First-principles data

formula	space group	case	functional	remark	result
hexagonal Ho(0001)/tetragonal CdZnTe₂(112) [zincblende (110)] interface	-	-	r2SCAN+rVV10 with HSE06 band edges	this method failed a lab check: a barrier's change between two metals on one substrate; 4f levels left out	Schottky barrier Φ_n 0.387 eV; Schottky barrier Φ_p 1.14 eV
LiAl(NH₂)₄ (lithium aluminum amide)	P2₁/c	Al(Li)	r2SCAN+rVV10 with HSE06 band edges	further charges may be stable	ZPL energy for hole capture by the +1 charge state 3.25 eV; relaxation energy for hole capture in charge state +1 1.59 eV; average phonon energy for hole capture in charge state +1 70 meV; lower limit on the Huang–Rhys factor for hole capture by a center of charge +1 22.9; classical barrier for nonradiative hole capture in charge state +1 0.43 eV; peak emission energy E_em for hole capture at charge +1 (if radiative) 1.66 eV
beta-Si3N4	P63/m	Ge on Si's site next to Ge on Si's site	hybrid DFT (HSE06)	Ge_Si–Ge_Si(-4) has rearranged away from the named sites; Ge_Si–Ge_Si(-4) may not be converged; some electrons of Ge_Si–Ge_Si(-4) may be the host's own	charge-state transition level (2−/4−) referenced to the VBM 5.53 eV; charge-state transition level (2−/4−) under the CBM 0.24 eV
C₈H₉IO₂	Cmc2₁	-	r2SCAN+rVV10	-	magnitude of the I quadrupole coupling constant 1932 MHz; max. NQR freq. (I) 578 MHz
Sr6Te3Se2S	C2/m	-	r2SCAN+rVV10	-	average QTAIM atomic volume of Sr 20.0 Å^3; average QTAIM atomic volume of Te 50.5 Å^3; average QTAIM atomic volume of Se 42.7 Å^3; average QTAIM atomic volume of S 39.3 Å^3
K2PbNpS4	P2/m	-	r2SCAN+rVV10	-	energy offset ΔE to the next same-spin valence band 0.22 eV
Ba₂H₃Br	P3̄m1	electrons	HSE06 + SOC	-	peak thermoelectric power factor per relaxation time at 300 K 14 ×10¹⁰ W/(m K² s); peak thermoelectric power factor per relaxation time at 600 K 45 ×10¹⁰ W/(m K² s); peak thermoelectric power factor per relaxation time at 900 K 83 ×10¹⁰ W/(m K² s)
Rh₃Sc₃Ge₂Si	P6̄2m	-	DFT (r2SCAN)	-	V_zz(Sc) 0.52 ×10²¹ V/m²; quadrupole asymmetry parameter for scandium 0.67; magnitude of the Sc quadrupole coupling constant 2.78 MHz; max. NQR freq. (Sc) 0.568 MHz; V_zz(Rh) 2.08 ×10²¹ V/m²; quadrupole asymmetry parameter for rhodium 0.21
In₂Pt₃Mg	P3̄m1	-	r2SCAN+SOC	-	electronic density of states near the Fermi level (within about 0.2 eV) 0.358 states/eV per atom
FeCs₃Se₃	Cmce	-	r2SCAN+rVV10	-	energy above hull (E_hull) 0.0 meV per atom; cohesive energy per atom 3.36 eV/atom; crystallographic density D_x 4.46 g/cc
RhPt2Zn	P4/mmm	-	PET-MAD-S 1.6 (machine-learned potential)	-	lowest optical phonon frequency at Γ (imaginary shown as negative) 99.77 1/cm
amorphous O₀.₆₆₆₇Zr₀.₃₃₃₃	-	V(O)	hybrid DFT (HSE06)	this method missed its lab check; a learned potential made the glass; only 6 of 12 sites gave a value	standard deviation of the vertical +1 → 0 trap level above the valence band edge, taken over sites 0.12 eV
Cs₂PtCl₄ (cesium tetrachloroplatinate(II))	P4/mmm	300 K	r2SCAN+rVV10	-	frequency ω at which the normalized cumulative κ_L of 100 nm grains reaches 50% 26 1/cm; frequency ω at which the normalized cumulative κ_L of 100 nm grains reaches 90% 52 1/cm
Al3W2Mo	P2/m	-	PET-OMat-S (machine-learned potential)	-	atomic volume 15.8 Å³ per atom
CuGeO₃ (copper metagermanate)	Pmmn	(100) slab	r2SCAN+U+rVV10	-	E_surf 0.30 J/m^2
W₂NbGaZnO₈	Cmc2₁	-	hybrid DFT (HSE06)	-	calculated minimum direct band gap 2.57 eV; calculated E_g (with SOC) 2.37 eV; crystallographic density D_x 8.43 g/cc; energy relative to competing phases 47 meV per atom
Cu₅Ba₁₀O₁₇	P1̄	-	DFT (r2SCAN)	-	stiffness matrix element C11 134 GPa; stiffness matrix element C12 55.8 GPa; stiffness matrix element C13 53.7 GPa; stiffness matrix element C22 144 GPa; stiffness matrix element C23 71.7 GPa; stiffness matrix element C33 141 GPa
Zn₂Ag₂F₇	Fd3̄m	-	hybrid DFT (HSE06)	-	calculated bandgap E_g for a single spin orientation 4.85 eV
crystalline TiWC2 on amorphous HfO2 with 4.5 O/nm² between them	-	-	DFT (r2SCAN)	a learned potential made the glass; this method failed its lab check	effective gate work function φ_m,eff 4.052 eV
Al₁₁IrSr	C2/m	-	DFT (r2SCAN)	-	rigidity modulus 47.2 GPa; Young modulus 120 GPa; transverse contraction ratio 0.27; crystallographic density D_x 4.26 g/cc; K 85.8 GPa; universal anisotropy index A^U 0.50
Al₂ZnSiN₄	I4̄2m	-	DFT (r2SCAN)	-	crystallographic density D_x 4.09 g/cc; energy relative to competing phases 8 meV per atom; cohesive energy per atom 5.35 eV/atom
GaAu₂Mn	Pmmm	-	TM	-	magnetization M 0.00 μB/atom
Pt₈Co₂Mn	C2/m	-	DFT (r2SCAN)	-	stiffness matrix element C44 125 GPa; stiffness matrix element C55 62.8 GPa; stiffness matrix element C66 112 GPa; stiffness matrix element C15 -9.7 GPa; stiffness matrix element C25 -2.5 GPa; stiffness matrix element C35 16.2 GPa
TiN/c-BN(001) interface	-	-	DFT (r2SCAN)	-	interface energy per unit area 3.52 J/m^2
La₆P₂TeSe₃	C2/m	-	r2SCAN+rVV10	-	centre of gravity of the occupied Te 5s states with respect to the Fermi energy -12.17 eV; electron occupation of the 5p subshell per tellurium atom 4.3; centre of gravity of the occupied Te 5p states with respect to the Fermi energy -3.92 eV; electron occupation of the 4p subshell per selenium atom 4.5; centre of gravity of the occupied Se 4p states with respect to the Fermi energy -4.25 eV
P63/mmc Ta3AlC2(0001) on Fm-3m Ag(111)	-	-	r2SCAN+rVV10	-	work of separation W_sep 3.31 J/m^2; closest atomic contact across the interface 2.70 Å; contact potential difference Φ(Ta₃AlC₂) − Φ(Ag) 0.598 eV
Cd₂MgSe₂Te	Cm	-	DFT (r2SCAN)	-	maximum phonon frequency at Γ (simulation cell) 278.7 1/cm
Ir₄Ca₂GeSi₃	P4̄m2	-	DFT (r2SCAN)	-	DOS at the Fermi level (SOC included) 0.40 per eV per atom
In₃TePS	P3m1	-	SevenNet-l3i5 (machine-learned potential)	-	lowest optical phonon frequency at Γ (imaginary shown as negative) 48.51 1/cm
Bi3TiO7	C2221	-	DFT (r2SCAN)	-	electron occupation of the 6s subshell per bismuth atom 1.7; centre of gravity of the occupied Bi 6s states with respect to the Fermi energy -8.53 eV; electron occupation of the 6p subshell per bismuth atom 1.2; centre of gravity of the occupied Bi 6p states with respect to the Fermi energy -4.35 eV; electron occupation of the 3d subshell per titanium atom 1.9; centre of gravity of the occupied Ti 3d states with respect to the Fermi energy -3.44 eV
ZrNb2Al	P4/mmm	-	DFT (r2SCAN)	-	crystallographic density D_x 6.764 g/cc; mean distance to the closest neighbouring atom 2.752 Å; a 3.493 Å; c 6.116 Å; average of the 14 shortest interatomic distances from the Zr site 3.169 Å
AgTi2As3	P-4m2	-	DFT (r2SCAN)	-	atomic volume 17.3 Å³ per atom